TlFeSe₂ (space group C2/m) was studied in r2SCAN, where its net spin moment equals 0.0 μB per atom.
A (100) slab of AgBiOTe (space group P4/nmm) (6.1-Å-thick slab) was studied in PBE (remark: doubtful), where its density of states N(E) averaged over approximately EF ± 0.2 eV equals 0.102 states/eV per atom.
Within r²SCAN+rVV10, CaPbMgCl₆ (space group P6̄) is found to have a density of 4.12 g cm⁻³ and an atomisation energy per atom of 3.71 eV per atom.
bismuth indate (space group R3c) was studied in r2SCAN, where its r2SCAN electronic dielectric constant equals 5.33.